Simulation summary

## Mg1 O2 Sr1 (I4_1/amd)
r2SCAN+D3(BJ) results
unit cell volume: 213.8 Å³
number of atoms in the cell: 16

## Ag1 As2 In3 Te2 (P-4m2)
HSE06+D3 results
unit cell volume (8 atoms): 237.7 Å³

## La2 Mg1 Rh3 Sn4 (P-4m2)
DFT (r2SCAN) results
unit cell volume: 227.6 Å³
number of atoms in the cell: 10
volume per atom: 22.76 Å³

## Mo2CrB2 (Immm)
DFT (r2SCAN) results
unit cell volume (Z = 2): 105.2 Å³

## Ca1 Cu1 La1 O4 (I4mm)
DFT (r2SCAN) results
unit cell volume (Z = 2): 174.9 Å³

## Ca1 Ga1 Pt2 Si1 (P4/nmm)
WC results
unit cell volume: 179.2 Å³
number of atoms in the cell: 10

## B33 HfPt (Cmcm)
DFT (r2SCAN) results
unit cell volume: 149.3 Å³
number of atoms in the cell: 8

## Ag1 Cu1 Pd1 Sn1 (I-4m2)
HSEsol results
unit cell volume (Z = 2): 126.1 Å³

## Mo3 Si4 Tm2 (P2_1/c)
DFT (r2SCAN) results
unit cell volume (Z = 2): 294.5 Å³
volume per atom: 16.36 Å³

## I1 Mg5 P3 (Pmma)
DFT (r2SCAN) results
unit cell volume: 458.5 Å³
number of formula units Z: 2

## Ag2 Ga2 In1 Sn3 (C222)
hybrid DFT (HSE06) results
remark: doubtful: it relaxed to a cell whose proportions differ from the given one's by over 8%
unit cell volume (16 atoms): 360.4 Å³
volume per atom: 22.53 Å³

## Ac2Ni2Se (R-3m)
r2SCAN+rVV10 results
unit cell volume (hexagonal axes): 376.6 Å³
number of atoms in the cell: 15
volume per atom: 25.11 Å³

## ZrV2Ga4 (I4/mmm)
DFT-PBEsol results
unit cell volume (Z = 2): 209.8 Å³

## CsKF2 (P4/mmm)
DFT (LDA) results
unit cell volume: 86.48 Å³
number of formula units Z: 1
volume per atom: 21.62 Å³

## Mo4 V9 (R-3m)
DFT-PBEsol results
unit cell volume (hexagonal axes): 540.1 Å³
number of atoms in the cell: 39

## Au3 Gd3 Sb4 (I-43d)
PBE+U results
unit cell volume: 1003 Å³
number of formula units Z: 4

## Ga2Al3As2P3 (Cm)
DFT (LDA) results
unit cell volume: 419.3 Å³
number of atoms in the cell: 20

## Al1 Cu1 Mn2 Te4 (I-42m)
DFT (r2SCAN) results
unit cell volume: 468.3 Å³
number of atoms in the cell: 16

## Hf4 S1 Se9 Ti1 (Cm)
r2SCAN+D3(BJ) results
unit cell volume: 726.3 Å³
number of formula units Z: 2

## AgCl (silver(I) chloride) (P6_3mc)
DFT-PBE results
unit cell volume (4 atoms): 110.9 Å³

## Hf3 Mg1 P4 (Pm-3m)
DFT (r2SCAN) results
unit cell volume: 144.8 Å³
number of atoms in the cell: 8

## scheelite strontium tungsten oxide
DFT (r2SCAN) results
unit cell volume (Z = 4): 352.1 Å³

## Bi2 Po2 Te1 (R-3m)
r2SCAN+rVV10 results
unit cell volume (hexagonal axes, Z = 3): 542.2 Å³

## ordered LiIn0.5Ga0.5S2 (I-4)
hybrid DFT (HSE06) results
unit cell volume: 342.2 Å³
number of atoms in the cell: 16
volume per atom: 21.39 Å³

## rock salt rubidium iodide
DFT-PBE results
unit cell volume: 420.4 Å³
number of atoms in the cell: 8
volume per atom: 52.55 Å³

## Sn2 Ta3 Zr1 (Fmm2)
DFT-PBEsol results
unit cell volume: 475.8 Å³
number of atoms in the cell: 24

## Ag1 Ge4 Pd3 Pt8 (Cm)
hybrid DFT (HSE06) results
unit cell volume (32 atoms): 488.6 Å³

## Fe1 Ge1 Te4 Tl2 (I-42m)
DFT-PBEsol results
unit cell volume (16 atoms): 463.6 Å³
volume per atom: 28.97 Å³

## Fe2Co13 (C2/m)
DFT (r2SCAN) results
unit cell volume (30 atoms): 333.0 Å³

## BaMgGa3 (F222)
r2SCAN+D3(BJ)-ATM results
unit cell volume: 466.0 Å³
number of formula units Z: 4

## C1 Si9 (I-4)
PET-OMAD-S (machine-learned potential) results
unit cell volume (20 atoms): 350.5 Å³

## Eu2 Ge2 O1 S6 Zn1 (P-42_1m)
DFT (r2SCAN) results
unit cell volume (24 atoms): 539.3 Å³